Computed values

formula & space group & case & method & remark & ω$_{max}$(Γ) [cm^-1] \\
\hline
PtBe$_{5}$ & F$\bar{4}$3m, No. 216 & - & r2SCAN & without LO-TO splitting & 888 \\
Nb$_{2}$Pt$_{5}$Al & Pmmm, No. 47 & - & PET-OMat-S (machine-learned potential) & without LO-TO splitting & 302 \\
Pt$_{2}$Pd$_{2}$Cd & Immm, No. 71 & - & PET-OMat-S (machine-learned potential) & without LO-TO splitting & 176 \\
Pb$_{3}$Sn$_{2}$Se$_{2}$Te$_{3}$ & C2/m, No. 12 & - & r2SCAN & without LO-TO splitting & 123 \\
TiVTaS6 & P3m1 & on the lattice of TiSnTaS6 & rVV10 & without LO-TO splitting & 339 \\
YAlCl6 & C2 & - & HSE06+D3 & without LO-TO splitting & 369 \\
MgBe$_{5}$S$_{2}$Te$_{4}$ & P3m1, No. 156 & uniaxial strain ε = +1.5% along [0001] & HSE06 & without LO-TO splitting & 604 \\
Pt7Ni & Fm-3m & +1% biaxial strain in the (001) plane & MEAM (force field) & without LO-TO splitting & 203 \\
HgZn$_{3}$SeTe$_{3}$ & Pmm2, No. 25 & +1.12% shear deformation between [100] and [010] & PBEsol & without LO-TO splitting & 196 \\
Sr2ZnAsP & Cmc21 & - & r2SCAN+rVV10 & without LO-TO splitting & 266 \\
PbHfO3 & Pbam & - & r2SCAN & without LO-TO splitting & 800 \\
AgPdInO$_{4}$ & Imma, No. 74 & - & r2SCAN & without LO-TO splitting & 568 \\